{"compound": "ordered Mg0.5Zn0.5Se", "space_group": "Pmn2_1", "system": "neutral magnesium-site vacancy, Mg-rich limit", "method": "r2SCAN+rVV10", "formation energy [eV]": 5.4}
{"compound": "Sn6SiO8", "space_group": "F-43m", "system": "neutral oxygen-site vacancy, 16e (0.9, 0.9, 0.9), O-rich environment", "method": "r²SCAN", "remark": "Another defect let the crystal relax to a form that is 7 meV per atom lower, so the crystal is unstable at 0 K", "formation energy [eV]": 3.8}
{"compound": "L12 lanthanum tristannide", "space_group": "Pm-3m", "system": "neutral tin-site vacancy, Sn-rich limit", "method": "r²SCAN", "formation energy [eV]": 0.5}
{"compound": "Ge2Si5C5Sn2", "space_group": "R3m", "system": "neutral germanium antisite on the tin site (site 1 of 2), 42-site supercell, all Δμ = 0 relative to the elemental phases", "method": "HSE", "remark": "doubtful: it includes the strain energy of another functional's geometry", "formation energy [eV]": -0.8}
{"compound": "ScAuGa", "space_group": "P6_3/mmc", "system": "neutral gallium antisite on the scandium site, 36-site supercell, all Δμ = 0 relative to the elemental phases", "method": "r²SCAN", "remark": "doubtful", "formation energy [eV]": 2.5}
{"compound": "HfTiSe4", "space_group": "Imma", "system": "neutral Ti-on-Hf antisite, 24-atom cell, from the pure elements", "method": "r2SCAN+rVV10", "remark": "doubtful: it includes the strain energy of another functional's geometry", "formation energy [eV]": 0.8}
{"compound": "In3Ga4PAs6", "space_group": "R3m", "system": "neutral gallium antisite on the indium site (site 1 of 3), 42-site supercell, all Δμ = 0 relative to the elemental phases", "method": "r2SCAN+D4", "formation energy [eV]": -0.3}
{"compound": "Ga4NP2As", "space_group": "Pmm2", "system": "neutral gallium-site vacancy (next to 4 P), 32-site supercell, all Δμ = 0 relative to the elemental phases", "method": "r2SCAN+SOC", "formation energy [eV]": 4.3}
{"compound": "NaGeBiTe3", "space_group": "P3m1", "system": "neutral Bi interstitial, 24-atom cell, from the pure elements", "method": "SCAN+rVV10", "remark": "doubtful: it includes the strain energy of another functional's geometry", "formation energy [eV]": 2.6}
{"compound": "Y4ZnN3", "space_group": "P63/mmc", "system": "neutral Zn vacancy, 48-atom cell, from the pure elements", "method": "PET-MAD-S 1.6 (machine-learned potential)", "formation energy [eV]": 0.8}
{"compound": "PbHgZn2Te4", "space_group": "Pmm2", "system": "neutral native lead interstitial, 32-site supercell, all Δμ = 0 relative to the elemental phases", "method": "GGA-PBEsol", "formation energy [eV]": 1.0}
{"compound": "Pd5Te", "space_group": "Cmmm", "system": "neutral palladium-site vacancy (site 1 of 3), palladium-rich, 36 atoms/cell", "method": "GGA-PBEsol", "formation energy [eV]": 0.3}
{"compound": "ScPdAuAg", "space_group": "I-4m2", "system": "neutral silver-site vacancy, 32-site supercell, all Δμ = 0 relative to the elemental phases", "method": "r²SCAN", "formation energy [eV]": 0.9}
{"compound": "LaTiO2N", "space_group": "I212121", "system": "neutral N vacancy, N-rich", "method": "r²SCAN", "formation energy [eV]": 3.0}
{"compound": "Sc3SnB", "space_group": "Pm-3m", "system": "neutral tin-site vacancy, Sn-rich limit", "method": "r²SCAN", "formation energy [eV]": 4.5}
{"compound": "La3RhIn5", "space_group": "P-62m", "system": "neutral lanthanum-site vacancy, La-rich limit", "method": "r²SCAN", "formation energy [eV]": 3.5}